[PBE] caesium bismuthide (Cs3Bi) (P6_3/mmc, no. 194): volume of the conventional unit cell (Z = 2) = 434.9 Å³
[PET-OMat-S+D3(BJ) (machine-learned potential)] Cd3ZnSTeSe2 (Amm2): volume of the unit cell = 442.0 Å³, number of formula units Z = 2, volume per atom = 27.63 Å³
[PET-OMat-S (machine-learned potential)] Sn2CrTe2F2 (P-4m2) (remark: not the ground state): cell volume = 161.5 Å³, number of formula units Z = 1, volume per atom = 23.07 Å³
[MACE-MPA-0 (machine-learned potential)] MgCs2H4 (I4/mmm, no. 139): unit cell volume (Z = 2) = 272.4 Å³
[PET-OMat-S+D3(BJ) (machine-learned potential)] gamma-indium(II) selenide (R3m, no. 160): unit cell volume (hexagonal axes) = 351.6 Å³, number of atoms in the cell = 12, volume per atom = 29.30 Å³
[r2SCAN] InCu4Pd15 (P4/mmm, no. 123): cell volume V (Z = 1) = 290.0 Å³
[PBEsol] Sn2Si5C6Ge (R3m, no. 160): conventional cell volume (hexagonal axes, 42 atoms) = 547.9 Å³
[BEEF-vdW] BeHg2Te3 (P-3m1, no. 164): unit cell volume (6 atoms) = 160.1 Å³, volume per atom = 26.68 Å³
[r2SCAN] NaHf4Sn2B6 (P-3m1): cell volume V = 180.2 Å³, number of atoms in the cell = 13
[PBEsol] wurtzite zinc(II) sulfide (P6_3mc, no. 186): unit cell volume = 76.68 Å³, number of formula units Z = 2
[r2SCAN+rVV10] AlSbO4 (Pna21): volume of the unit cell (24 atoms) = 239.5 Å³, volume per atom = 9.980 Å³
[CHGNet 0.3.0 (machine-learned potential)] tetragonal barium tungsten oxide: unit cell volume = 422.4 Å³, number of atoms in the cell = 24
[r2SCAN] Ni6Mo6C (Fd-3m, no. 227): unit-cell volume = 1269 Å³, number of formula units Z = 8
[mBEEF] Ag2Y2Se3S (Cm, no. 8): cell volume (16 atoms) = 416.6 Å³
[PBEsol] Y3Pt2Ga4 (C2/m): conventional cell volume = 351.8 Å³, number of formula units Z = 2
[PBEsol] Ru3Ta (P6_3/mmc, no. 194): unit cell volume = 114.6 Å³, number of atoms in the cell = 8
[MACE-MPA-0 (machine-learned potential)] TiYGe (P4/nmm, no. 129): unit cell volume (Z = 2) = 125.4 Å³
[optB86b-vdW] CdMgCl4 (R-3m, no. 166): unit cell volume (hexagonal axes) = 425.2 Å³, number of atoms in the cell = 18
[r2SCANh] Zn8CdHg7S16 (P1, no. 1): volume of the conventional unit cell (32 atoms) = 720.3 Å³, volume per atom = 22.51 Å³
[PET-OMat-S (machine-learned potential)] Sc2AsTe (P6_3/mmc, no. 194): volume of the conventional unit cell = 183.9 Å³, number of atoms in the cell = 8
[r2SCAN+rVV10] Sn2CuO3 (P2_1/m, no. 11): conventional cell volume = 1013 Å³, number of atoms in the cell = 72
[r2SCAN+rVV10] YNbPd2Se5 (Pmm2): conventional cell volume (36 atoms) = 804.6 Å³
[r2SCAN+rVV10] Ac2CeNa3S6 (C2/m, no. 12): volume of the conventional unit cell = 627.1 Å³, number of formula units Z = 2
[r2SCAN] BiSr4SbBr2 (P2_1/m, no. 11): volume of the conventional unit cell (Z = 2) = 601.2 Å³, volume per atom = 37.58 Å³
[r2SCAN] ThMn2C2 (P-3m1): volume of the conventional unit cell (Z = 1) = 68.20 Å³
[r2SCAN] Ca8GaAl2 (C2/m): unit cell volume (22 atoms) = 700.0 Å³
[r2SCAN] Mg2Ag2BiSb (Imma): volume of the conventional unit cell = 549.5 Å³, number of formula units Z = 4
[RPBE] InGaAsBi (Pmm2): unit-cell volume (Z = 1) = 132.6 Å³, volume per atom = 33.16 Å³
[AM05] BaCaZn2Si2 (P-3m1): volume of the conventional unit cell = 137.9 Å³, number of formula units Z = 1
[r2SCAN] Cu2MoO3 (P4mm): unit cell volume (Z = 13) = 1026 Å³
[PET-MAD-S 1.6 (machine-learned potential)] TaVO5 (I4mm): volume of the unit cell (Z = 2) = 236.7 Å³, volume per atom = 16.91 Å³
[r2SCAN] Al2AuPd6 (Fmmm, no. 69): unit cell volume = 535.8 Å³, number of formula units Z = 4